Computed values

| compound | symmetry | theory | result |
|---|---|---|---|
| orthorhombic Mg14ZrMn | Amm2, #38 | r²SCAN | Mn NQCC (absolute value) 39.7 MHz; highest zero-field quadrupole resonance frequency of the Mn nuclei 11.8 MHz |
| tetragonal MgZrRuRh | P4mm, #99 | r²SCAN | Zr NQCC (absolute value) 3.50 MHz; highest zero-field quadrupole resonance frequency of the Zr nuclei 1.05 MHz; electric field gradient V_zz at Ru 0.96 ×10²¹ V/m²; ruthenium electric field gradient (EFG) asymmetry parameter 0.00; Ru NQCC (absolute value) 10.7 MHz; highest zero-field quadrupole resonance frequency of the Ru nuclei 3.22 MHz |